Formula & Symmetry & Method & Remark & Result \\
\hline
Be8Cd7PbSn16P32 & P-4 & HSE & - & unit cell volume 1450 Å³; number of formula units Z 1 \\
tetragonal PtGdLiGe$_{2}$ & #119 & SevenNet-l3i5 (machine-learned potential) & - & unit cell volume 182.7 Å³; number of atoms in the cell 10 \\
orthorhombic CuPtYLa & #38 & r²SCAN+SOC & - & unit cell volume (8 atoms) 187.9 Å³; volume per atom 23.49 Å³ \\
tetragonal InCsPo$_{2}$ & #140 & r²SCAN+rVV10 & - & unit cell volume (Z = 4) 657.3 Å³; volume per atom 41.08 Å³ \\
orthorhombic ZnRhMg & #38 & GGA-PBEsol & - & unit cell volume (12 atoms) 173.2 Å³; volume per atom 14.43 Å³ \\
hexagonal AuCaSi & #187 & r²SCAN & - & unit cell volume 63.87 Å³; number of formula units Z 1 \\
tetragonal NiAs$_{2}$O$_{4}$ & #135 & r²SCAN & - & unit cell volume (Z = 4) 382.2 Å³; volume per atom 13.65 Å³ \\
orthorhombic GaIn$_{3}$As$_{4}$ & #25 & r²SCAN+D4 & - & unit cell volume 213.4 Å³; number of formula units Z 1 \\
tetragonal GaInCu$_{2}$S$_{4}$ & #121 & r²SCAN+SOC & - & unit cell volume 317.2 Å³; number of atoms in the cell 16; volume per atom 19.82 Å³ \\
orthorhombic Au$_{4}$SrBa & #71 & HSE & - & unit cell volume 329.6 Å³; number of atoms in the cell 12 \\
tetragonal AlGaCu$_{2}$S$_{4}$ & #82 & r²SCAN+rVV10 & - & unit cell volume 292.5 Å³; number of formula units Z 2 \\
monoclinic Ir$_{3}$Mn & #10 & r²SCAN+rVV10 & - & unit cell volume (4 atoms) 55.70 Å³; volume per atom 13.93 Å³ \\
monoclinic W$_{2}$Sc$_{2}$C$_{3}$ & #12 & r²SCAN & - & unit cell volume (Z = 2) 182.4 Å³ \\
TbAl3 & R-3m & r²SCAN & - & unit cell volume (hexagonal axes, Z = 9) 697.7 Å³ \\
rhombohedral Sn$_{2}$Pd$_{2}$AuSb & #166 & rMS-RPBEl & - & unit cell volume (hexagonal axes, 18 atoms) 389.3 Å³ \\
CoCl2·2H2O & C2/m & r²SCAN+U+rVV10 & - & unit cell volume (Z = 2) 212.8 Å³ \\
tetragonal AlInCu$_{2}$Rh$_{2}$Ti$_{2}$ & #115 & r²SCAN & - & unit cell volume 116.6 Å³; number of formula units Z 1 \\
alpha-BeCl2 & Ibam & BLYP & it relaxed far from the starting structure & unit cell volume (12 atoms) 908.5 Å³; volume per atom 75.71 Å³ \\
cubic ScRbCs$_{2}$F$_{6}$ & #225 & PET-MAD-S 1.6 (machine-learned potential) & - & unit cell volume (40 atoms) 817.4 Å³; volume per atom 20.44 Å³ \\
monoclinic BiAg$_{5}$Ba$_{2}$Se$_{6}$ & #12 & BEEF-vdW & - & unit cell volume (Z = 2) 773.8 Å³ \\
SiTeS & P-1 & r²SCAN+rVV10 & - & unit cell volume (Z = 2) 179.2 Å³ \\
Fe3Si & Fm-3m & MACE-MPA-0 (machine-learned potential) & - & unit cell volume 179.2 Å³; number of formula units Z 4 \\
GeHf2N4 & Pm & PET-OMat-S (machine-learned potential) & - & unit cell volume (14 atoms) 211.8 Å³; volume per atom 15.13 Å³ \\
tetragonal Sn$_{5}$Se$_{4}$Te & #119 & GGA-PBEsol & - & unit cell volume 563.6 Å³; number of formula units Z 2 \\
rhombohedral PbInRh$_{3}$S$_{2}$ & #166 & r²SCAN & - & unit cell volume (hexagonal axes, 21 atoms) 385.8 Å³ \\
orthorhombic Al$_{3}$Au$_{5}$CuZr$_{3}$ & #44 & GGA-PBEsol & - & unit cell volume (24 atoms) 411.7 Å³ \\
triclinic Sn$_{2}$CdZnP$_{3}$As & #1 & HSE & - & unit cell volume 198.2 Å³; number of formula units Z 1 \\
orthorhombic VAlMn$_{6}$O$_{16}$ & #69 & r²SCAN+U & - & unit cell volume 888.0 Å³; number of formula units Z 4; volume per atom 9.250 Å³ \\
cubic PdCs$_{2}$F$_{6}$ & #225 & GGA-PBEsol & - & unit cell volume 719.0 Å³; number of atoms in the cell 36 \\
orthorhombic VBiNi$_{2}$O$_{6}$ & #63 & PBE+U & - & unit cell volume (40 atoms) 539.2 Å³; volume per atom 13.48 Å³ \\
trigonal Bi$_{4}$Hg$_{3}$CdAs$_{4}$ & #156 & r²SCAN+SOC & - & unit cell volume 328.3 Å³; number of formula units Z 1 \\
Ti2Ag & I4/mmm & r²SCAN & - & unit cell volume (6 atoms) 102.5 Å³; volume per atom 17.08 Å³ \\